First-principles data

r2SCAN gives CePaS4 (I41/amd) an E(VB) − E(VB−1) in the spin channel of the valence-band maximum of 0.00 eV.
r2SCAN predicts that crystalline HfTaN2 on amorphous Al2O3 (remark: a learned potential made the glass) has a workfunction of the detached gate metal of 4.398 eV and an unrelaxed work of separation of 1.095 J/m2.
r2SCAN predicts that Hf5TaAg2 (P-4m2) (uniaxial strain ∥ [001]: +2.4%) has an atomic volume of 20.2 Å3/atom.
vdW-DF2 gives VNO2F6 (Cmmm) (remark: doubtful) a direction-averaged hole mass m_h (harmonic mean) of 5.359 mₑ.